| Compound | Space group | Method | net magnetization [μ_B/atom] |
|---|---|---|---|
| TlCaCl3 | Cmcm, No. 63 | r²SCAN | 0.00 |